- SeO2 [P42/mbc]: r2SCAN+rVV10 cell volume V 347.5 Å³, number of atoms in the cell 24
- Hf3ZrC4 [Pm-3m]: r2SCAN meta-GGA cell volume V 101.0 Å³, number of atoms in the cell 8
- Fr2RbBiH3F3 [#42]: HSE06 hybrid DFT cell volume V (40 atoms) 991.2 Å³
- Sr3Zn2Sn2 [#71]: DFT (PBEsol) cell volume V (14 atoms) 419.3 Å³
- CaMgSn2P4 [I-4]: DFT (PBEsol) cell volume V (Z = 2) 424.9 Å³
- GeSb2Te4 [R3m]: DFT-LDA cell volume V (hexagonal axes, Z = 3) 625.5 Å³
- AlNi [#123]: r2SCAN meta-GGA (remark: doubtful) cell volume V 23.45 Å³, number of formula units Z 1, volume per atom 11.72 Å³
- niobium tetratelluride (NbTe4) [#124]: r2SCAN meta-GGA cell volume V (10 atoms) 301.0 Å³
- MgSi2 [#166]: SevenNet-0 (machine-learned potential) cell volume V (hexagonal axes) 174.8 Å³, number of formula units Z 3
- scheelite-type lead molybdate: DFT-LDA cell volume V (Z = 4) 334.7 Å³
- CsBCl4 [#137]: r2SCAN+rVV10 cell volume V (12 atoms) 351.7 Å³
- PbTiCSn [P3m1]: DFT (PBE) cell volume V (4 atoms) 85.89 Å³, volume per atom 21.47 Å³
- rock-salt scandium arsenide [#225]: r2SCAN+rVV10 cell volume V (8 atoms) 162.6 Å³
- Sb2Ga2AlN5 [R3m]: PET-OMat-S (machine-learned potential) cell volume V (hexagonal axes) 439.8 Å³, number of formula units Z 3
- Ac4N2S3 [#58]: r2SCAN+rVV10 cell volume V (18 atoms) 463.9 Å³
- CaInAlGe2 [#156]: DFT (PBEsol) cell volume V (5 atoms) 114.2 Å³
- MgCd2Sn2S5 [#166]: HSE06 hybrid DFT cell volume V (hexagonal axes, 30 atoms) 643.5 Å³
- SbO [#164]: r2SCAN+D3(BJ) cell volume V (12 atoms) 217.1 Å³
- Zn3SnSe4 [#121]: DFT (PBEsol) cell volume V 409.4 Å³, number of atoms in the cell 16
- RhNiPt2Al4 [#44]: DFT (PBEsol) cell volume V (Z = 4) 429.4 Å³
- Al3MoSi2O10 [#6]: r2SCAN meta-GGA cell volume V (Z = 2) 353.3 Å³
- Ba2CuScS4 [#70]: DFT (PBE) cell volume V (64 atoms) 1691 Å³
- Al2BiAsTe4 [#10]: DFT-LDA cell volume V (Z = 1) 209.7 Å³, volume per atom 26.21 Å³
- Ba4Sr12LaAsS16 [#2]: r2SCAN+rVV10 cell volume V 1950 Å³, number of formula units Z 2, volume per atom 28.67 Å³
- Co2PtPdSi2 [#115]: MACE-MPA-0 (machine-learned potential) cell volume V (6 atoms) 83.31 Å³
- CsBeF3 [#40]: r2SCAN0 cell volume V (20 atoms) 378.8 Å³, volume per atom 18.94 Å³
- Ge2Sn3 [#166]: DFT (PBE) cell volume V (hexagonal axes, 30 atoms) 941.6 Å³
- Sr2CuO2ClBr [#107]: MACE-MPA-0 (machine-learned potential) cell volume V (Z = 2) 278.3 Å³
- Pb3Si13 [#160]: CHGNet 0.3.0 (machine-learned potential) (remark: doubtful: it relaxed to a cell whose proportions differ from the given one's by over 8%) cell volume V (hexagonal axes, Z = 3) 1140 Å³
- Ba2SbF [#123]: DFT (PBEsol) cell volume V (4 atoms) 134.5 Å³
- SrMg2Zn [#129]: r2SCAN meta-GGA cell volume V (Z = 2) 216.1 Å³
- hexagonal close-packed zirconium: DFT-LDA cell volume V 43.32 Å³, number of atoms in the cell 2, volume per atom 21.66 Å³